| Formula | Space group | Method | Result |
|---|---|---|---|
| RbNaAlF6 | P312 | r2SCAN | energy above the convex hull 125 meV per atom; cohesive energy of the solid 4.20 eV atom⁻¹; density of states at the Fermi level 1.30 per eV per atom; bare electronic specific heat coefficient γ 27.54 mJ/(mol K²); crystal density 2.68 g/cm3 |
| Co₂Fe | No. 2 | r2SCAN | energy above the convex hull 54 meV per atom; cohesive energy of the solid 4.80 eV atom⁻¹; density of states at the Fermi level 0.68 per eV per atom; bare electronic specific heat coefficient γ 4.83 mJ/(mol K²); crystal density 8.55 g/cm3 |
| IrLaAs | No. 109 | r2SCAN | energy above the convex hull 56 meV per atom; cohesive energy of the solid 5.81 eV atom⁻¹; density of states at the Fermi level 0.52 per eV per atom; bare electronic specific heat coefficient γ 3.66 mJ/(mol K²); crystal density 10.14 g/cm3; SOC-corrected formation energy -1.159 eV atom⁻¹ |
| Nb5Ru6Ga | C2/m | r2SCAN | energy above the convex hull 60 meV per atom; cohesive energy of the solid 6.41 eV atom⁻¹; density of states at the Fermi level 0.72 per eV per atom; bare electronic specific heat coefficient γ 20.3 mJ/(mol K²); crystal density 10.26 g/cm3 |
| In₆Mg₆Ca | No. 71 | r2SCAN | energy above the convex hull 34 meV per atom; cohesive energy of the solid 2.26 eV atom⁻¹; density of states at the Fermi level 0.31 per eV per atom; bare electronic specific heat coefficient γ 9.4 mJ/(mol K²); crystal density 4.64 g/cm3 |
| Ga₂Pt₉Ti | No. 123 | r2SCAN | energy above the convex hull 1 meV per atom; cohesive energy of the solid 5.77 eV atom⁻¹; density of states at the Fermi level 0.58 per eV per atom; bare electronic specific heat coefficient γ 16.4 mJ/(mol K²); crystal density 17.96 g/cm3; SOC-corrected formation energy -0.615 eV atom⁻¹ |
| GaNi₂V₂ | No. 65 | r2SCAN | energy above the convex hull 54 meV per atom; cohesive energy of the solid 4.53 eV atom⁻¹; density of states at the Fermi level 0.64 per eV per atom; bare electronic specific heat coefficient γ 7.55 mJ/(mol K²); crystal density 7.80 g/cm3 |
| Zr3N | R-3c | r2SCAN | energy above the convex hull 13 meV per atom; cohesive energy of the solid 6.49 eV atom⁻¹; density of states at the Fermi level 0.78 per eV per atom; bare electronic specific heat coefficient γ 7.36 mJ/(mol K²); crystal density 6.55 g/cm3 |
| Zn₃La₄Sb₈ | No. 121 | r2SCAN+rVV10 | energy above the convex hull 0.0 meV per atom; cohesive energy of the solid 3.84 eV atom⁻¹; density of states at the Fermi level 0.21 per eV per atom; bare electronic specific heat coefficient γ 7.3 mJ/(mol K²); crystal density 7.00 g/cm3; SOC-corrected formation energy -0.890 eV atom⁻¹ |
| W₂VTe₂Se₄ | No. 156 | r2SCAN+rVV10 | energy above the convex hull 97 meV per atom; cohesive energy of the solid 4.67 eV atom⁻¹; density of states at the Fermi level 0.05 per eV per atom; bare electronic specific heat coefficient γ 1.08 mJ/(mol K²); crystal density 7.99 g/cm3; SOC-corrected formation energy -0.476 eV atom⁻¹ |
| Sn₂Ta₅Ti | No. 115 | r2SCAN | energy above the convex hull 52 meV per atom; cohesive energy of the solid 6.48 eV atom⁻¹; density of states at the Fermi level 1.11 per eV per atom; bare electronic specific heat coefficient γ 20.88 mJ/(mol K²); crystal density 13.39 g/cm3; SOC-corrected formation energy -0.115 eV atom⁻¹ |
| Al₄PdRu₃ | No. 47 | r2SCAN | energy above the convex hull 5 meV per atom; cohesive energy of the solid 5.50 eV atom⁻¹; density of states at the Fermi level 0.44 per eV per atom; bare electronic specific heat coefficient γ 8.32 mJ/(mol K²); crystal density 8.01 g/cm3 |
| Pd₄Zr₃Ge₄ | No. 71 | r2SCAN | energy above the convex hull 51 meV per atom; cohesive energy of the solid 5.26 eV atom⁻¹; density of states at the Fermi level 0.22 per eV per atom; bare electronic specific heat coefficient γ 5.7 mJ/(mol K²); crystal density 8.77 g/cm3 |
| ZnPd₂Sr₄ | No. 8 | r2SCAN | energy above the convex hull 45 meV per atom; cohesive energy of the solid 2.82 eV atom⁻¹; density of states at the Fermi level 0.46 per eV per atom; bare electronic specific heat coefficient γ 7.63 mJ/(mol K²); crystal density 4.56 g/cm3 |
| CuAsTeO₆ | No. 163 | r2SCAN+U | energy above the convex hull 91 meV per atom; density of states at the Fermi level 0.03 per eV per atom; bare electronic specific heat coefficient γ 0.63 mJ/(mol K²); crystal density 5.84 g/cm3; SOC-corrected formation energy -1.073 eV atom⁻¹ |
| Y₂SrSe₃ | No. 71 | r2SCAN+rVV10 | energy above the convex hull 42 meV per atom; cohesive energy of the solid 5.24 eV atom⁻¹; density of states at the Fermi level 0.38 per eV per atom; bare electronic specific heat coefficient γ 5.34 mJ/(mol K²); crystal density 5.48 g/cm3 |
| Ti7Bi3 | C2/m | r2SCAN | energy above the convex hull 88 meV per atom; cohesive energy of the solid 4.10 eV atom⁻¹; density of states at the Fermi level 0.71 per eV per atom; bare electronic specific heat coefficient γ 16.7 mJ/(mol K²); crystal density 8.21 g/cm3; SOC-corrected formation energy -0.102 eV atom⁻¹ |
| RhZr₂Ge | No. 26 | r2SCAN | energy above the convex hull 45 meV per atom; cohesive energy of the solid 6.04 eV atom⁻¹; density of states at the Fermi level 0.81 per eV per atom; bare electronic specific heat coefficient γ 7.68 mJ/(mol K²); crystal density 7.92 g/cm3 |
| AlAg₂PdY₄ | No. 166 | r2SCAN | energy above the convex hull 12 meV per atom; cohesive energy of the solid 4.24 eV atom⁻¹; density of states at the Fermi level 0.65 per eV per atom; bare electronic specific heat coefficient γ 12.16 mJ/(mol K²); crystal density 6.30 g/cm3 |
| Au₂AgSr₅ | No. 140 | r2SCAN | energy above the convex hull 3 meV per atom; cohesive energy of the solid 2.85 eV atom⁻¹; density of states at the Fermi level 0.59 per eV per atom; bare electronic specific heat coefficient γ 11.04 mJ/(mol K²); crystal density 5.67 g/cm3; SOC-corrected formation energy -0.516 eV atom⁻¹ |
| AgTi2Te4 | P2/m | r2SCAN+rVV10 | energy above the convex hull 63 meV per atom; cohesive energy of the solid 3.94 eV atom⁻¹; density of states at the Fermi level 0.51 per eV per atom; bare electronic specific heat coefficient γ 8.33 mJ/(mol K²); crystal density 6.46 g/cm3; SOC-corrected formation energy -0.643 eV atom⁻¹ |
| CuTiP₂O₈ | No. 1 | r2SCAN | energy above the convex hull 47 meV per atom; cohesive energy of the solid 5.50 eV atom⁻¹; density of states at the Fermi level 0.17 per eV per atom; bare electronic specific heat coefficient γ 4.8 mJ/(mol K²); crystal density 3.47 g/cm3 |
| SrMnRhAs2 | I-4m2 | r2SCAN | energy above the convex hull 61 meV per atom; cohesive energy of the solid 4.09 eV atom⁻¹; density of states at the Fermi level 0.42 per eV per atom; bare electronic specific heat coefficient γ 4.95 mJ/(mol K²); crystal density 6.50 g/cm3 |
| Rh₆CoFe₂ | No. 69 | r2SCAN | energy above the convex hull 73 meV per atom; cohesive energy of the solid 5.23 eV atom⁻¹; density of states at the Fermi level 1.16 per eV per atom; bare electronic specific heat coefficient γ 24.66 mJ/(mol K²); crystal density 10.98 g/cm3 |